* trigonal K6OSe2 (P-3m1, #164): r²SCAN+SOC band gap Eg including spin-orbit coupling (r2SCAN) 2.16 eV
* tetragonal SrPdCuSb2 (P4/nmm, #129): r²SCAN single-crystal elastic constant C11 97.4 GPa, single-crystal elastic constant C12 56.9 GPa, single-crystal elastic constant C13 61.9 GPa, single-crystal elastic constant C33 113 GPa, single-crystal elastic constant C66 27.4 GPa
* zinc-blende GeSi (F-43m, #216), Cd(Ge): r²SCAN with HSE06 band edges N_unpaired (q = 0) 2, N_unpaired (q = -1) 1, N_unpaired (q = -2) 0.00
* B0.263C0.5N0.237:H glass (24 at.% H, 3.118 g/cc): r²SCAN+rVV10 (remark: a learned potential made the glass; the glass is under strong stress) Cahill-Pohl lower limit to the thermal conductivity at 300 K 2.0 W m-1 K-1, high-temperature k_min from the Cahill model 6.2 W m-1 K-1, longitudinal wave velocity 15.3 km/s, shear wave speed 8.86 km/s
* monoclinic La4Al2O9 (P21/c, #14), V(Al), 4e site (0.15, 0.19, 0.62): r²SCAN with HSE06 band edges ZPL (e⁻ capture at q = -1) 3.17 eV, Franck-Condon shift dFC for capture of an electron by a center of charge -1 3.55 eV
* diamond cubic Si (Fd-3m), Au on Si's site next to Ga on Si's site: HSE binding energy Eb (p-type limit, EF = Ev, positive if bound) 1.26 eV, binding energy Eb (EF = Ev + Eg/2, positive if bound) 0.67 eV, binding energy Eb (n-type limit, EF = Ec, positive if bound) 0.16 eV, binding energy Eb (neutral pair from neutral constituents, positive if bound) 1.24 eV
* rhombohedral MgTe (R-3m, #166), 300 K: r²SCAN+rVV10 phonon thermal conductivity (κph) 6.5 W m-1 K-1, isotopically pure lattice thermal conductivity 6.7 W m-1 K-1, lattice thermal conductivity at a grain size of 100 nm 3.6 W m-1 K-1, lattice heat diffusivity 5.5 mm²/s, constant-volume heat capacity 1.18 MJ/(m³ K), anharmonic linewidth/frequency (heat-capacity-weighted, %) 1.5
* alpha-NaCoO2: r²SCAN compression modulus 160 GPa
* tetragonal ZrTiCu2Ge4 (P4mm, #99): r²SCAN N(EF) 0.44 per eV per atom
* Ba2PtAu2 (C2/m): r²SCAN single-crystal elastic constant C11 67.3 GPa, single-crystal elastic constant C12 38.5 GPa, single-crystal elastic constant C13 33.3 GPa, single-crystal elastic constant C22 67.9 GPa, single-crystal elastic constant C23 38.1 GPa, single-crystal elastic constant C33 60.3 GPa
* Pd3AuSn6 (R-3m): GGA-PBEsol compression modulus 96 GPa
* hexagonal HfCoC (P-62m, #189): r²SCAN size of the Co NMR quadrupolar coupling CQ 5.68 MHz, position of the highest-frequency peak in the cobalt NQR spectrum 1.22 MHz